Simulation summary

| Formula | Space group | Theory | Result |
|---|---|---|---|
| Au<sub>5</sub>Cu | No. 38 | DFT (r2SCAN) | bare intraband plasma frequency ħω_p 8.26 eV; minimum unscreened ħω_p over polarizations 7.80 eV; −ε′/ε″ (633 nm) 1.1; α<sub>s</sub> (opaque sample) 22 %; visible light transmittance of a 10 nm film 41 %; width of the hyperbolic region 0.00 eV |
| Cu<sub>2</sub>BaSbAs | No. 129 | DFT (r2SCAN) | bare intraband plasma frequency ħω_p 4.37 eV; minimum unscreened ħω_p over polarizations 2.44 eV; position of the lowest plasmon resonance 12.45 eV; α<sub>s</sub> (opaque sample) 49 %; visible light transmittance of a 10 nm film 47 %; width of the hyperbolic region 0.03 eV |
| Zn<sub>2</sub>Au<sub>8</sub>Sc | No. 12 | DFT (r2SCAN) | bare intraband plasma frequency ħω_p 4.75 eV; minimum unscreened ħω_p over polarizations 4.31 eV; −ε′/ε″ (633 nm) 0.61; α<sub>s</sub> (opaque sample) 32 %; visible light transmittance of a 10 nm film 21 %; width of the hyperbolic region 0.00 eV |
| CoMg<sub>2</sub>La<sub>6</sub>N | No. 87 | DFT (r2SCAN) | bare intraband plasma frequency ħω_p 2.15 eV; minimum unscreened ħω_p over polarizations 1.84 eV; position of the lowest plasmon resonance 10.65 eV; −ε′/ε″ (633 nm) 0.11; α<sub>s</sub> (opaque sample) 43 %; visible light transmittance of a 10 nm film 30 % |